MgSnZn₃O₅ (Imm2)
functional: DFT-HSE06
enthalpy of formation: -1.54 eV per atom